First-principles data

r²SCAN run on Y3AgAl3 (C2/m) finished: electric field gradient Vzz at Ag = 5.88 ×10²¹ V/m², silver electric field gradient (EFG) asymmetry parameter = 0.45
r²SCAN run on Mn₂Ga₂Si (P3̄m1) finished: electric field gradient Vzz at Mn = 1.16 ×10²¹ V/m², manganese electric field gradient (EFG) asymmetry parameter = 0.00, magnitude of the Mn quadrupole coupling constant = 9.29 MHz, max. NQR freq. (Mn) = 2.79 MHz, electric field gradient Vzz at Ga = -8.11 ×10²¹ V/m², gallium electric field gradient (EFG) asymmetry parameter = 0.00
r²SCAN run on KCu₄S₃ (P4/mmm) finished: electric field gradient Vzz at K = -0.60 ×10²¹ V/m², potassium electric field gradient (EFG) asymmetry parameter = 0.00, magnitude of the K quadrupole coupling constant = 0.880 MHz, max. NQR freq. (K) = 0.440 MHz, electric field gradient Vzz at Cu = -3.95 ×10²¹ V/m², copper electric field gradient (EFG) asymmetry parameter = 0.16
r2SCAN+rVV10 run on La₂MgS₄ (Pnma) finished: electric field gradient Vzz at Mg = -0.88 ×10²¹ V/m², magnesium electric field gradient (EFG) asymmetry parameter = 0.49, magnitude of the Mg quadrupole coupling constant = 4.22 MHz, max. NQR freq. (Mg) = 1.21 MHz
r2SCAN+U run on AcNbVO₆ (C2) finished: electric field gradient Vzz at Ac = -15.6 ×10²¹ V/m², actinium electric field gradient (EFG) asymmetry parameter = 0.28, electric field gradient Vzz at Nb = -6.12 ×10²¹ V/m², niobium electric field gradient (EFG) asymmetry parameter = 0.63, magnitude of the Nb quadrupole coupling constant = 47.4 MHz, max. NQR freq. (Nb) = 7.64 MHz
r2SCAN+rVV10 run on FrLuCuS₃ (Cmcm) finished: electric field gradient Vzz at Fr = 20.7 ×10²¹ V/m², francium electric field gradient (EFG) asymmetry parameter = 0.28, electric field gradient Vzz at Lu = 7.26 ×10²¹ V/m², lutetium electric field gradient (EFG) asymmetry parameter = 0.47, magnitude of the Lu quadrupole coupling constant = 613 MHz, max. NQR freq. (Lu) = 128 MHz
r2SCAN+rVV10 run on LiRaPo₂ (P4/nmm) finished: electric field gradient Vzz at Li = 0.04 ×10²¹ V/m², lithium electric field gradient (EFG) asymmetry parameter = 0.00, magnitude of the Li quadrupole coupling constant = 0.040 MHz, max. NQR freq. (Li) = 0.020 MHz, electric field gradient Vzz at Ra = -0.17 ×10²¹ V/m², radium electric field gradient (EFG) asymmetry parameter = 0.00
r²SCAN run on Ba₃AgSi₂O₈ (C2/m) finished: electric field gradient Vzz at Ag = 12.6 ×10²¹ V/m², silver electric field gradient (EFG) asymmetry parameter = 0.19, electric field gradient Vzz at Si = -2.37 ×10²¹ V/m², silicon electric field gradient (EFG) asymmetry parameter = 0.73